Calculated properties

Compound  Space group  Functional  Result
Rb₃YAc₂Te₆  No. 12  r2SCAN+rVV10  nearest-neighbour bond length d(Y–Te) 3.14 angstrom; nearest-neighbour bond length d(Ac–Te) 3.33 angstrom; nearest-neighbour bond length d(Rb–Te) 3.61 angstrom
KGdSeS  No. 160  r2SCAN+rVV10  nearest-neighbour bond length d(Gd–S) 2.80 angstrom; nearest-neighbour bond length d(Gd–Se) 2.89 angstrom; nearest-neighbour bond length d(K–S) 3.20 angstrom
Ba₃Cu₄Zn₂  No. 12  r2SCAN meta-GGA  nearest-neighbour bond length d(Cu–Zn) 2.45 angstrom; shortest Cu–Cu distance 2.50 angstrom; nearest-neighbour bond length d(Ba–Cu) 3.15 angstrom
VFe4AlSi2  R-3m  r2SCAN meta-GGA  nearest-neighbour bond length d(Fe–Si) 2.38 angstrom; nearest-neighbour bond length d(V–Fe) 2.38 angstrom; nearest-neighbour bond length d(Fe–Al) 2.41 angstrom